Computed values

Q: What does DFT-PBEsol give for L10 PdZn?
A: The unit-cell volume (Z = 1) is 27.49 Å³.